[mBEEF] antiperovskite Ba3SnO (Pm-3m), +3.6% biaxial strain in the (110) plane: E_strain = 19.01 meV atom⁻¹, direction-averaged in-plane stress σip (positive for tension) = 2.638 GPa
[optB88-vdW] ordered Mg₀.₅Zn₀.₅O (P4/mmm), uniaxial strain ∥ [110]: +3%: E_strain = 5.721 meV atom⁻¹, uniaxial tensile stress (negative in compression) = 6.041 GPa
[PET-OMat-S (machine-learned potential)] Sr₃MnN₃ (strontium manganese nitride) (P6₃/m), under biaxial strain of +1% in the (0001) plane, other dimensions fixed: E_strain = 1.000 meV atom⁻¹, direction-averaged in-plane stress σip (positive for tension) = 0.779 GPa
[r2SCAN meta-GGA] PbGe3Si14C2 (Pm), +1% biaxial strain in the (100) plane: E_strain = 2.513 meV atom⁻¹, direction-averaged in-plane stress σip (positive for tension) = 2.090 GPa
[N12] ordered In₀.₅Al₀.₅P (P3m1), under biaxial strain of +3% in the (0001) plane, other dimensions fixed: E_strain = 22.67 meV atom⁻¹, direction-averaged in-plane stress σip (positive for tension) = 5.160 GPa
[r2SCAN-L] Al₃As₂P (P3m1), uniaxial strain ∥ [11̄00]: +1%: E_strain = 0.712 meV atom⁻¹, uniaxial tensile stress (negative in compression) = 1.174 GPa
[DFT (PBEsol)] monoclinic zirconium molybdate (C2/c), uniaxial strain ∥ [100]: -1%: E_strain = 0.360 meV atom⁻¹, uniaxial tensile stress (negative in compression) = -0.831 GPa
[vdW-DF3-opt1] BaAgAuF₆ (barium silver gold fluoride) (C2), +2.25% shear, axes [001] and [010]: E_strain = 0.040 meV atom⁻¹, tangential stress = 0.044 GPa
[DFT-LDA] ordered Mg₀.₂₅Zn₀.₇₅Te (P4̄3m), +1.5% (110) biaxial strain: E_strain = 3.337 meV atom⁻¹, direction-averaged in-plane stress σip (positive for tension) = 1.210 GPa
[r2SCAN meta-GGA] Ta₇Cu₆ intermetallic (R3̄m), under biaxial strain of +1.5% in the (0001) plane, other dimensions fixed (remark: doubtful): E_strain = 9.013 meV atom⁻¹
[PET-OMat-S (machine-learned potential)] Mn₂Co₄AlGe (manganese cobalt aluminum germanide) (P4/mmm), uniaxial strain ∥ [001]: +3%: E_strain = 5.479 meV atom⁻¹, uniaxial tensile stress (negative in compression) = 4.915 GPa
[rigid-ion Morse (force field)] orthorhombic-I zirconia, +1.6% (001) biaxial strain: E_strain = 9.238 meV atom⁻¹, direction-averaged in-plane stress σip (positive for tension) = 8.056 GPa
[AM05] magnesium peroxide (Pa3̄), -2% (001) biaxial strain: E_strain = 6.931 meV atom⁻¹, direction-averaged in-plane stress σip (positive for tension) = -5.912 GPa
[PET-OMat-S (machine-learned potential)] chalcopyrite zinc germanium arsenide, under biaxial strain of +3.6% in the (110) plane, other dimensions fixed: E_strain = 25.75 meV atom⁻¹, direction-averaged in-plane stress σip (positive for tension) = 4.414 GPa
[r2SCAN meta-GGA] IrPSi (Pmn2₁), under biaxial strain of +1.5% in the (010) plane, other dimensions fixed: E_strain = 9.288 meV atom⁻¹, direction-averaged in-plane stress σip (positive for tension) = 6.360 GPa
[PET-MAD-S 1.6 (machine-learned potential)] Ru₂Ni₃Al₃Si₂ (ruthenium nickel aluminum silicide) (Amm2), +1% (001) biaxial strain: E_strain = 2.714 meV atom⁻¹, direction-averaged in-plane stress σip (positive for tension) = 3.472 GPa